| Formula | Space group | Functional | Result |
|---|---|---|---|
| B₂CLuNi₂ | I4/mmm | DFT-r2SCAN | conventional cell volume 124.8 Å³; number of formula units Z 2 |
| VRh | Pmma | DFT-PBEsol | conventional cell volume 53.24 Å³; number of atoms in the cell 4; volume per atom 13.31 Å³ |